We ran r2SCAN on cubic Sr₂Ca₆Ir (Fm3̄m) and found that its real part of the relative permittivity at 633 nm is -5.6 and its ε″(633 nm) is 6.0.

We ran r2SCAN on tetragonal La₂ZrPt₄Ga₃ (P4̄m2) and found that its real part of the relative permittivity at 633 nm is 0.06 and its ε″(633 nm) is 14.

When tetragonal Zr₃PdZn₂ (P4mm) is calculated with r2SCAN, the real part of the relative permittivity at 633 nm is 5.2 and the ε″(633 nm) is 23.

We ran r2SCAN on tetragonal LaNiIrAs₂ (P4/nmm) and found that its real part of the relative permittivity at 633 nm is 0.23 and its ε″(633 nm) is 9.9.

We ran r2SCAN on Ti2Ru3Ge (Cmmm) and found that its real part of the relative permittivity at 633 nm is 22 and its ε″(633 nm) is 29.

We ran r2SCAN on Y2IrZnC (P4/mmm) and found that its real part of the relative permittivity at 633 nm is -0.26 and its ε″(633 nm) is 18.

We ran r2SCAN on orthorhombic YFeNi (Imma) and found that its real part of the relative permittivity at 633 nm is -4.3 and its ε″(633 nm) is 22.

When orthorhombic Sr₂CaGa₂Ge₂ (Immm) is calculated with r2SCAN, the real part of the relative permittivity at 633 nm is 12 and the ε″(633 nm) is 13.

We ran r2SCAN on hexagonal Sr₂LaAu₆ (P6/mmm) and found that its real part of the relative permittivity at 633 nm is -2.1 and its ε″(633 nm) is 11.

When orthorhombic SrRuAl₄ (Pmma) is calculated with r2SCAN, the real part of the relative permittivity at 633 nm is 8.2 and the ε″(633 nm) is 17.

When monoclinic Pd₈Ge₂Te (C2/m) is calculated with r2SCAN, the real part of the relative permittivity at 633 nm is -4.7 and the ε″(633 nm) is 18.

We ran r2SCAN on cubic FeSn₂ (iron distannide) (Fm3̄m) and found that its real part of the relative permittivity at 633 nm is 3.2 and its ε″(633 nm) is 27.

When monoclinic Y₄Pt₂Zn₅ (P2/m) is calculated with r2SCAN, the real part of the relative permittivity at 633 nm is -8.2 and the ε″(633 nm) is 13.

When trigonal LiBaCu₂P₂ (P3̄m1) is calculated with r2SCAN, the real part of the relative permittivity at 633 nm is 3.3 and the ε″(633 nm) is 6.4.

We ran r2SCAN on orthorhombic CoIr₃ (Pmm2) and found that its real part of the relative permittivity at 633 nm is -12 and its ε″(633 nm) is 44.

We ran r2SCAN on cubic ZrNi₄Zn (F4̄3m) and found that its real part of the relative permittivity at 633 nm is -8.2 and its ε″(633 nm) is 19.